Simulation summary

With DFT-HSE06, we obtain for trigonal HfZrSbAs (space group P3m1) a computed band gap of 0.0 eV.
Calculations on monoclinic K3Y2ScS6 (space group C2/m) with DFT-HSE06 yield a computed band gap of 3.1 eV.
Calculations on monoclinic (H3O)Ti2O3(HF)F3·2H2O (space group P21) with DFT-HSE06 yield a computed band gap of 3.6 eV.
Calculations on tetragonal RbCuF5 (space group P4/mmm) with DFT-r2SCAN yield a computed band gap of 0.8 eV.